Calculated properties

| crystal | space group | theory | result |
|---|---|---|---|
| FeCo4 | I4/mmm | r2SCAN | single-crystal elastic constant C11 281 GPa; single-crystal elastic constant C12 160 GPa; single-crystal elastic constant C13 159 GPa; single-crystal elastic constant C33 289 GPa; single-crystal elastic constant C44 151 GPa; single-crystal elastic constant C66 154 GPa |
| ordered Sc2BiAs0.5P0.5 | P2/m | r2SCAN | single-crystal elastic constant C46 14.7 GPa |
| Sr2PtAgN | P4/mmm | r2SCAN | single-crystal elastic constant C11 104 GPa; single-crystal elastic constant C12 21.2 GPa; single-crystal elastic constant C13 43.7 GPa; single-crystal elastic constant C33 253 GPa; single-crystal elastic constant C44 25.8 GPa; single-crystal elastic constant C66 21.1 GPa |
| Y3Pd2Al4 | C2/m | r2SCAN | single-crystal elastic constant C46 -4.4 GPa |
| Cd4Al6O12S | I-43m | r2SCAN | single-crystal elastic constant C11 144 GPa; single-crystal elastic constant C12 90.4 GPa; single-crystal elastic constant C44 40.9 GPa |
| Ti3Ru2 | P4/mmm | r2SCAN | single-crystal elastic constant C11 385 GPa; single-crystal elastic constant C12 102 GPa; single-crystal elastic constant C13 110 GPa; single-crystal elastic constant C33 308 GPa; single-crystal elastic constant C44 88.0 GPa; single-crystal elastic constant C66 73.7 GPa |
| BaAg2GaSn | Imm2 | r2SCAN | single-crystal elastic constant C44 20.7 GPa; single-crystal elastic constant C55 29.2 GPa; single-crystal elastic constant C66 14.1 GPa |
| Pd3InP | P1 | r2SCAN | single-crystal elastic constant C11 218 GPa; single-crystal elastic constant C12 78.9 GPa; single-crystal elastic constant C13 92.0 GPa; single-crystal elastic constant C22 122 GPa; single-crystal elastic constant C23 98.0 GPa; single-crystal elastic constant C33 163 GPa |
| Bi2Cu2ScO4Se2 | I4/mmm | r²SCAN+rVV10 | single-crystal elastic constant C11 168 GPa; single-crystal elastic constant C12 94.5 GPa; single-crystal elastic constant C13 40.4 GPa; single-crystal elastic constant C33 101 GPa; single-crystal elastic constant C44 34.8 GPa; single-crystal elastic constant C66 82.5 GPa |
| PbBiO(PO4) | P-1 | r2SCAN | single-crystal elastic constant C45 16.9 GPa; single-crystal elastic constant C46 1.4 GPa; single-crystal elastic constant C56 4.7 GPa |
| Ba2Pd2Al3 | C2/m | r2SCAN | single-crystal elastic constant C11 88.0 GPa; single-crystal elastic constant C12 40.1 GPa; single-crystal elastic constant C13 29.1 GPa; single-crystal elastic constant C22 99.4 GPa; single-crystal elastic constant C23 47.7 GPa; single-crystal elastic constant C33 101 GPa |
| Zn2V2O7 (zinc pyrovanadate) | P-1 | r2SCAN | single-crystal elastic constant C44 38.0 GPa; single-crystal elastic constant C55 35.1 GPa; single-crystal elastic constant C66 39.3 GPa; single-crystal elastic constant C14 -0.8 GPa; single-crystal elastic constant C15 -13.6 GPa; single-crystal elastic constant C16 16.5 GPa |
| Ca3Fe2Mo2O12 | P1 | r²SCAN+U | single-crystal elastic constant C45 -2.5 GPa; single-crystal elastic constant C46 0.0 GPa; single-crystal elastic constant C56 -0.8 GPa |
| Ir2PdZn4 | I4/mmm | r2SCAN | single-crystal elastic constant C11 229 GPa; single-crystal elastic constant C12 140 GPa; single-crystal elastic constant C13 139 GPa; single-crystal elastic constant C33 259 GPa; single-crystal elastic constant C44 100 GPa; single-crystal elastic constant C66 107 GPa |
| Ag2InSiTe4 | Fmm2 | r²SCAN+rVV10 | single-crystal elastic constant C44 15.2 GPa; single-crystal elastic constant C55 18.7 GPa; single-crystal elastic constant C66 9.7 GPa |
| La2ScIr4Si3 | P-4m2 | r2SCAN | single-crystal elastic constant C11 241 GPa; single-crystal elastic constant C12 131 GPa; single-crystal elastic constant C13 118 GPa; single-crystal elastic constant C33 225 GPa; single-crystal elastic constant C44 62.3 GPa; single-crystal elastic constant C66 82.0 GPa |
| MnInZrSe3 | Cmcm | r2SCAN | single-crystal elastic constant C11 71.0 GPa; single-crystal elastic constant C12 14.4 GPa; single-crystal elastic constant C13 18.7 GPa; single-crystal elastic constant C22 37.1 GPa; single-crystal elastic constant C23 19.8 GPa; single-crystal elastic constant C33 110 GPa |
| C8H24FeN2Se10Sn4 | I-4 | r²SCAN+rVV10 | single-crystal elastic constant C11 23.9 GPa; single-crystal elastic constant C12 7.0 GPa; single-crystal elastic constant C13 12.5 GPa; single-crystal elastic constant C33 19.9 GPa; single-crystal elastic constant C44 10.9 GPa; single-crystal elastic constant C66 7.3 GPa |
| Bi6ZnO4(AsO4)4 | P1 | r2SCAN | single-crystal elastic constant C45 9.7 GPa; single-crystal elastic constant C46 0.2 GPa; single-crystal elastic constant C56 5.2 GPa |
| Tl3PO4 (thallium(I) phosphate) | P6_3 | r2SCAN | single-crystal elastic constant C11 21.1 GPa; single-crystal elastic constant C12 4.0 GPa; single-crystal elastic constant C13 12.4 GPa; single-crystal elastic constant C33 39.2 GPa; single-crystal elastic constant C44 16.4 GPa |
| CdMn(CO3)2 | R-3 | r²SCAN+U | single-crystal elastic constant C11 206 GPa; single-crystal elastic constant C12 96.9 GPa; single-crystal elastic constant C13 78.4 GPa; single-crystal elastic constant C33 115 GPa; single-crystal elastic constant C44 39.2 GPa; single-crystal elastic constant C14 16.4 GPa |
| WCoNi | Imm2 | r2SCAN | single-crystal elastic constant C44 145 GPa; single-crystal elastic constant C55 123 GPa; single-crystal elastic constant C66 199 GPa |
| ScAlF6 | Fm-3m | r2SCAN | single-crystal elastic constant C11 288 GPa; single-crystal elastic constant C12 28.7 GPa; single-crystal elastic constant C44 30.7 GPa |
| Ta2VS6 | C2/m | r²SCAN+rVV10 | single-crystal elastic constant C44 37.8 GPa; single-crystal elastic constant C55 37.8 GPa; single-crystal elastic constant C66 29.6 GPa; single-crystal elastic constant C15 15.3 GPa; single-crystal elastic constant C25 3.7 GPa; single-crystal elastic constant C35 27.8 GPa |